Computed values

1. FePt2Hg (space group P4/mmm): SOGGA volume of the conventional unit cell (4 atoms) 60.69 Å³
2. hexagonal HfAgSi (space group No. 187): r2SCAN volume of the conventional unit cell 51.10 Å³, number of formula units Z 1
3. rhombohedral TaNb3S8 (space group No. 160): rev-vdW-DF2 unit cell volume (hexagonal axes) 696.4 Å³, number of formula units Z 3, volume per atom 19.34 Å³
4. tetragonal Fe2PtPd (space group No. 139): PBEsol cell volume (8 atoms) 106.3 Å³
5. tetragonal NiAu4Ag (space group No. 123): r2SCAN volume of the conventional unit cell 97.85 Å³, number of formula units Z 1
6. monoclinic NaIn(AsO4)F (space group No. 15): r2SCAN volume of the conventional unit cell (32 atoms) 429.1 Å³
7. rhombohedral Ti3Mo3PdAl (space group No. 146): r2SCAN unit-cell volume (hexagonal axes, 24 atoms) 374.1 Å³
8. triclinic PbSi7P10 (space group No. 1): r2SCAN unit-cell volume 370.3 Å³, number of formula units Z 1, volume per atom 20.57 Å³
9. orthorhombic Sr2MoO4 (space group No. 61): r2SCAN+U unit cell volume (Z = 4) 405.4 Å³
10. tetragonal TaW2Mo5 (space group No. 139): HISS unit-cell volume (Z = 2) 251.3 Å³
11. cubic mercury (space group No. 229): r2SCAN cell volume 53.80 Å³, number of atoms in the cell 2
12. wurtzite indium antimonide: PET-OMAD-S (machine-learned potential) volume of the conventional unit cell 138.4 Å³, number of atoms in the cell 4, volume per atom 34.60 Å³